First-principles data

With PBEsol+DMFT, we obtain for ScIrRhGa in F-43m an electronic heat capacity coefficient of 1.200 mJ/(mol K²). With PBEsol+DMFT, we obtain for Hf2Zr2Ta3NbSn4 in C2 an electronic heat capacity coefficient of 15.13 mJ/(mol K²). With PBEsol+DMFT, we obtain for VHfS4 in P-6m2 an electronic heat capacity coefficient of 19.002 mJ/(mol K²). With PBEsol+DMFT, we obtain for hexagonal close-packed Nb an electronic heat capacity coefficient of 3.778 mJ/(mol K²). Measurements on Nb (bcc, Im-3m) find a Sommerfeld coefficient of 7.8 mJ/(mol K²). With PBEsol+DMFT, we obtain for a (100) slab of VPt7 in I4/mmm (5.8 Å film) an electronic heat capacity coefficient of 29.432 mJ/(mol K²). Calculations on BaRh2GeAs in I4mm (-1.5% biaxial strain in the (001) plane) with PBEsol+DMFT yield an electronic heat capacity coefficient of 5.495 mJ/(mol K²). Calculations on Nb4GaO8 in F-43m with PBEsol+DMFT yield an electronic heat capacity coefficient of 12.75 mJ/(mol K²). Calculations on Co2AuSn4 in R-3m (at 2.5 GPa) with PBEsol+DMFT yield an electronic heat capacity coefficient of 10.031 mJ/(mol K²). Calculations on CoNiAgCu in Pmm2 (+1% uniaxial strain along [001], other dimensions held) with PBEsol+DMFT yield an electronic heat capacity coefficient of 103.20 mJ/(mol K²). With PBEsol+DMFT, we obtain for Sc2Co3Ga in R-3m (at 10 GPa) an electronic heat capacity coefficient of 17.298 mJ/(mol K²). Calculations on PdPtNi2Ge2 in P4mm with PBEsol+DMFT yield an electronic heat capacity coefficient of 2.634 mJ/(mol K²). Calculations on Mo3SnS7Te in P3m1 with PBEsol+DMFT yield an electronic heat capacity coefficient of 2.23 mJ/(mol K²).